trigonal K2BaBi3O9 (No. 164) | r²SCAN+rVV10 | modulus of elasticity in shear: 82 GPa | Young's modulus: 202 GPa
hexagonal TaRuGa (No. 189) | r²SCAN | modulus of elasticity in shear: 85.7 GPa | Young's modulus: 228 GPa | Poisson's ratio: 0.33 | D_calc: 12.7 g/cm³ | bulk modulus of elasticity: 221 GPa | A_U: 0.08
orthorhombic CuCoPdO4 (No. 74) | r²SCAN+U | modulus of elasticity in shear: 69.3 GPa | Young's modulus: 186 GPa | Poisson's ratio: 0.34 | D_calc: 6.79 g/cm³ | bulk modulus of elasticity: 193 GPa | A_U: 0.15
cristobalite-like GeSe2 (I-42d) | r²SCAN+rVV10 | modulus of elasticity in shear: 14.0 GPa | Young's modulus: 35.0 GPa | Poisson's ratio: 0.25 | D_calc: 4.73 g/cm³ | bulk modulus of elasticity: 20.3 GPa | A_U: 4.8; vs observed: GeSe2 (amorphous): shear modulus = 10 GPa, Young's modulus = 27.5 GPa, density = 4.22 g/cm³